At the HSE level, BaAg2SiSe4 in No. 23 shows a theoretical Eg^dir of 1.53 eV.
According to HSE, CaHf2WO8 (calcium hafnium tungsten oxide) in No. 65 has a theoretical Eg^dir of 4.13 eV, a theoretical E_gap with SO coupling of 3.89 eV and a theoretical direct gap Eg,dir with spin-orbit coupling included of 4.10 eV.
According to HSE, NaAg(CN)2 in No. 15 has a theoretical Eg^dir of 3.89 eV and a theoretical E_gap with SO coupling of 3.69 eV.
According to HSE, RbClF2 in No. 194 has a theoretical Eg^dir of 5.31 eV and a theoretical E_gap with SO coupling of 5.27 eV.
According to HSE, Tl2LaBiSe4 (thallium lanthanum bismuth selenide) in No. 10 has a theoretical Eg^dir of 1.47 eV, a theoretical E_gap with SO coupling of 0.31 eV and a theoretical direct gap Eg,dir with spin-orbit coupling included of 0.79 eV.
According to HSE, LaAcNpN4 (lanthanum actinium neptunium nitride) in No. 107 has a theoretical Eg^dir of 2.03 eV.
At the HSE level, SrAl3(BO3)4 in No. 155 shows a theoretical Eg^dir of 0.31 eV.
According to HSE, LaPoI in No. 59 has a theoretical Eg^dir of 2.22 eV, a theoretical E_gap with SO coupling of 1.50 eV and a theoretical direct gap Eg,dir with spin-orbit coupling included of 1.55 eV.
At the HSE level, K3CrRh2Se6 (potassium chromium rhodium selenide) in No. 12 shows a theoretical Eg^dir of 2.07 eV.
According to r2SCAN+U, K2Sr2NpO6 (potassium strontium neptunium oxide) in No. 12 has a theoretical Eg^dir of 3.06 eV and a theoretical E_gap with SO coupling of 2.75 eV.
At the HSE level, Cs2RbAsO4 in Imm2 shows a theoretical Eg^dir of 4.74 eV and a theoretical E_gap with SO coupling of 4.73 eV.
At the HSE level, CdZn(CN2)2 in P-4m2 shows a theoretical Eg^dir of 3.63 eV.
According to HSE, Be4BCl3F8 in No. 38 has a theoretical Eg^dir of 6.19 eV.
At the HSE level, Ba3BN3 in No. 123 shows a theoretical Eg^dir of 1.42 eV.
According to HSE, Rb2PaSnTe4 in P2/m has a theoretical Eg^dir of 1.44 eV.
At the HSE level, ZnHfN2 in P3m1 shows a theoretical Eg^dir of 3.78 eV and a theoretical E_gap with SO coupling of 3.31 eV.
At the r2SCAN+rVV10 level, Tl3Bi2AsTe6 in No. 12 shows a theoretical Eg^dir of 0.45 eV and a theoretical E_gap with SO coupling of 0.00 eV.
At the HSE level, Ga2Al2GeO8 in No. 12 shows a theoretical Eg^dir of 5.02 eV and a theoretical E_gap with SO coupling of 4.97 eV.
According to r2SCAN+D4, Ge3I4Br2 in No. 164 has a theoretical Eg^dir of 2.32 eV.
At the HSE level, NdTa3O9 in P21/m (remark: 4f levels left out) shows a theoretical Eg^dir of 4.99 eV, a theoretical E_gap with SO coupling of 4.74 eV and a theoretical direct gap Eg,dir with spin-orbit coupling included of 4.92 eV.
At the r2SCAN+rVV10 level, ZnB2Se4 in No. 50 shows a theoretical Eg^dir of 1.99 eV.
At the HSE level, CoPtSbO6 in No. 102 shows a theoretical Eg^dir of 2.23 eV and a theoretical E_gap with SO coupling of 2.19 eV.
At the HSE level, Cu3Fe2(SeO3)6 in No. 14 shows a theoretical Eg^dir of 3.36 eV.
According to HSE, BaCrSe2 in P4/nmm has a theoretical Eg^dir of 0.78 eV.